With r2SCAN, we obtain for orthorhombic Ni₂Mg₅La [Immm] a bandwidth of hyperbolic dispersion of 0.00 eV and a mean interband ε″ (800–2500 nm) of 42.
With r2SCAN, we obtain for hexagonal In₃Zn₃Mg₁₀ [P6̄2m] a bandwidth of hyperbolic dispersion of 0.00 eV and a mean interband ε″ (800–2500 nm) of 84.
Calculations on orthorhombic Y₃GeTe₂ [Immm] with r²SCAN+rVV10 yield a bandwidth of hyperbolic dispersion of 0.00 eV and a mean interband ε″ (800–2500 nm) of 1.8.
With r2SCAN, we obtain for Mg5Sn6 [Immm] a bandwidth of hyperbolic dispersion of 0.00 eV and a mean interband ε″ (800–2500 nm) of 42.
Calculations on hexagonal Pd₆SrSiAs₃ [P6̄m2] with r2SCAN yield a bandwidth of hyperbolic dispersion of 0.00 eV and a mean interband ε″ (800–2500 nm) of 44.
With r2SCAN, we obtain for hexagonal Sn₂Pd₆S [P6̄2m] a bandwidth of hyperbolic dispersion of 0.00 eV and a mean interband ε″ (800–2500 nm) of 47.
With r2SCAN, we obtain for orthorhombic Rh₃Nb₁₃ [Amm2] a bandwidth of hyperbolic dispersion of 0.00 eV and a mean interband ε″ (800–2500 nm) of 73.
Calculations on monoclinic Ta₃ZrMg₂N₆ [C2/m] with r2SCAN yield a bandwidth of hyperbolic dispersion of 0.51 eV and a mean interband ε″ (800–2500 nm) of 21.
Calculations on Y3Ga4Al7 [C2/m] with r2SCAN yield a bandwidth of hyperbolic dispersion of 0.00 eV and a mean interband ε″ (800–2500 nm) of 60.
With r2SCAN, we obtain for tetragonal Ga₃ZnLa [I4mm] a bandwidth of hyperbolic dispersion of 0.00 eV and a mean interband ε″ (800–2500 nm) of 44.
With r2SCAN, we obtain for Sc6IrAs2 [P-62m] a bandwidth of hyperbolic dispersion of 0.00 eV and a mean interband ε″ (800–2500 nm) of 30.
With r2SCAN, we obtain for tetragonal Ga₃AuPd₄Ba₂ [P4̄m2] a bandwidth of hyperbolic dispersion of 0.00 eV and a mean interband ε″ (800–2500 nm) of 34.
Calculations on trigonal Ga₂Pd₂ZrMg [P3̄m1] with r2SCAN yield a bandwidth of hyperbolic dispersion of 0.00 eV and a mean interband ε″ (800–2500 nm) of 19.
Calculations on Cu6AuAl [P-6m2] with r2SCAN yield a bandwidth of hyperbolic dispersion of 0.00 eV and a mean interband ε″ (800–2500 nm) of 37.
With r2SCAN, we obtain for orthorhombic PdNiZr₄ [Cmmm] a bandwidth of hyperbolic dispersion of 0.00 eV and a mean interband ε″ (800–2500 nm) of 41.
With r2SCAN, we obtain for tetragonal Ga₂Mn₅V [I4/mmm] a bandwidth of hyperbolic dispersion of 0.00 eV and a mean interband ε″ (800–2500 nm) of 28.
With r2SCAN, we obtain for LaNiCuGaSn [P4/nmm] a bandwidth of hyperbolic dispersion of 0.00 eV and a mean interband ε″ (800–2500 nm) of 31.
Calculations on orthorhombic Rh₂SrH₇ [Cmmm] with r2SCAN yield a bandwidth of hyperbolic dispersion of 1.76 eV and a mean interband ε″ (800–2500 nm) of 6.1.
With r2SCAN, we obtain for tetragonal Mg₄Ca₅ [I4/mmm] a bandwidth of hyperbolic dispersion of 0.00 eV and a mean interband ε″ (800–2500 nm) of 43.
With r2SCAN, we obtain for orthorhombic Ni₆B₂P [Immm] a bandwidth of hyperbolic dispersion of 0.00 eV and a mean interband ε″ (800–2500 nm) of 48.
Calculations on monoclinic Zn₂Ag₈Sc [C2/m] with r2SCAN yield a bandwidth of hyperbolic dispersion of 0.00 eV and a mean interband ε″ (800–2500 nm) of 52.
With r2SCAN, we obtain for tetragonal IrMn₄Zr₅ [P4/mmm] a bandwidth of hyperbolic dispersion of 0.00 eV and a mean interband ε″ (800–2500 nm) of 39.
With r2SCAN, we obtain for Na3Cu4S4 [Pbam] a bandwidth of hyperbolic dispersion of 0.82 eV and a mean interband ε″ (800–2500 nm) of 3.1.
With r2SCAN, we obtain for Y2RuPtAl4 [Amm2] a bandwidth of hyperbolic dispersion of 0.00 eV and a mean interband ε″ (800–2500 nm) of 33.
With r2SCAN, we obtain for Zn2Sn [Imm2] a bandwidth of hyperbolic dispersion of 0.00 eV and a mean interband ε″ (800–2500 nm) of 74.
Calculations on tetragonal Au₅CaBaSi₂ [P4/mmm] with r2SCAN yield a bandwidth of hyperbolic dispersion of 0.00 eV and a mean interband ε″ (800–2500 nm) of 19.
Calculations on hexagonal Mn₂Si [P6₃/mmc] with r2SCAN yield a bandwidth of hyperbolic dispersion of 0.00 eV and a mean interband ε″ (800–2500 nm) of 28.
With r2SCAN, we obtain for tetragonal InIrY₂ [P4/mmm] a bandwidth of hyperbolic dispersion of 0.00 eV and a mean interband ε″ (800–2500 nm) of 27.
Calculations on tetragonal AuY₅Se₄ [I4/m] with r2SCAN yield a bandwidth of hyperbolic dispersion of 0.00 eV and a mean interband ε″ (800–2500 nm) of 27.
Calculations on tetragonal PtBa₂ [P4₂/mnm] with r2SCAN yield a bandwidth of hyperbolic dispersion of 0.00 eV and a mean interband ε″ (800–2500 nm) of 21.
Calculations on tetragonal Au₂ScCa [P4/mmm] with r2SCAN yield a bandwidth of hyperbolic dispersion of 0.00 eV and a mean interband ε″ (800–2500 nm) of 23.
Calculations on MgIrCuZn [Pmmm] with r2SCAN yield a bandwidth of hyperbolic dispersion of 0.00 eV and a mean interband ε″ (800–2500 nm) of 32.